orthorhombic Cu<sub>2</sub>CoSe<sub>3</sub> (space group Pmmn, No. 59) by DFT-PBEsol -> conventional cell volume (12 atoms) 202.2 Å³, volume per atom 16.85 Å³
rhombohedral PbTiO<sub>3</sub> (space group R-3, No. 148) by r2SCAN+U+rVV10 -> conventional cell volume (hexagonal axes) 457.8 Å³, number of formula units Z 6, volume per atom 15.26 Å³
orthorhombic ZnAlAsS (space group Pmn2<sub>1</sub>, No. 31) by DFT-r2SCAN -> conventional cell volume 169.3 Å³, number of atoms in the cell 8, volume per atom 21.16 Å³
monoclinic Fr<sub>2</sub>Na<sub>3</sub>I<sub>2</sub>Cl<sub>3</sub> (space group Cm, No. 8) by DFT-PBEsol -> conventional cell volume 712.1 Å³, number of atoms in the cell 20
Ca3CoRhO6 (space group C2/c) by r2SCAN+U -> conventional cell volume (Z = 4) 522.3 Å³
rhombohedral CsCrTe<sub>2</sub> (space group R3m, No. 160) by WC -> conventional cell volume (hexagonal axes, Z = 3) 372.2 Å³, volume per atom 31.02 Å³
rhombohedral ordered PbS<sub>0.75</sub>Se<sub>0.25</sub> (space group R-3m, No. 166) by DFT-PBE -> conventional cell volume (hexagonal axes) 667.4 Å³, number of atoms in the cell 24
monoclinic In<sub>2</sub>Ga<sub>2</sub>N<sub>3</sub>Sb (space group Pm, No. 6) by DFT-PBEsol -> conventional cell volume 135.2 Å³, number of formula units Z 1
trigonal ScGe<sub>2</sub>SbTe<sub>5</sub> (space group P3m1, No. 156) by rev-vdW-DF2 -> conventional cell volume 262.4 Å³, number of atoms in the cell 9
tetragonal KIn<sub>4</sub> (space group I4/mmm, No. 139) by DFT-r2SCAN -> conventional cell volume 299.6 Å³, number of atoms in the cell 10
Cu3Au-type ZnPt<sub>3</sub> by PET-OMAD-S (machine-learned potential) -> conventional cell volume 58.07 Å³, number of atoms in the cell 4, volume per atom 14.52 Å³
trigonal In<sub>8</sub>N<sub>3</sub>As<sub>4</sub>Sb (space group P3m1, No. 156) by DFT-r2SCAN -> conventional cell volume (Z = 1) 384.1 Å³
orthorhombic CaGa<sub>2</sub>SiP<sub>2</sub>N<sub>2</sub> (space group Fmm2, No. 42) by SevenNet-0 (machine-learned potential) -> conventional cell volume 537.1 Å³, number of formula units Z 4
trigonal ordered ZnS<sub>0.5</sub>Se<sub>0.5</sub> (space group P3m1, No. 156) by vdW-DF-C09 -> conventional cell volume (16 atoms) 343.5 Å³
rhombohedral In<sub>3</sub>GaNSb<sub>3</sub> (space group R3m, No. 160) by DFT-PBEsol -> conventional cell volume (hexagonal axes) 669.5 Å³, number of atoms in the cell 24
tetragonal Cu<sub>2</sub>InO<sub>4</sub> (space group I4<sub>1</sub>/a, No. 88) by r2SCAN+U+rVV10 -> conventional cell volume 286.2 Å³, number of atoms in the cell 28
orthorhombic Lu<sub>2</sub>S<sub>2</sub>BrI (space group Pmm2, No. 25) by rVV10 -> conventional cell volume (6 atoms) 181.0 Å³
monoclinic PbMgAsO<sub>4</sub>F (space group C2/c, No. 15) by DFT-PBEsol -> conventional cell volume (Z = 4) 426.4 Å³
HgZn3SSe3 (space group P3m1) by MACE-MPA-0 (machine-learned potential) -> conventional cell volume (8 atoms) 195.5 Å³, volume per atom 24.44 Å³
trigonal CuI (space group P3m1, No. 156) by r2SCAN+rVV10 -> conventional cell volume (6 atoms) 159.3 Å³
triclinic Y<sub>5</sub>AlTiSi<sub>5</sub>O<sub>21</sub> (space group P1, No. 1) by PBE0 -> conventional cell volume (Z = 1) 415.1 Å³, volume per atom 12.58 Å³
orthorhombic ZrAlSi (space group Cmcm, No. 63) by DFT-r2SCAN -> conventional cell volume (12 atoms) 202.7 Å³
wurtzite CuBr by DFT-PBE -> conventional cell volume 93.89 Å³, number of formula units Z 2, volume per atom 23.47 Å³
rock-salt HfN (space group Fm-3m, No. 225) by DFT-PBE -> conventional cell volume (Z = 4) 92.44 Å³, volume per atom 11.56 Å³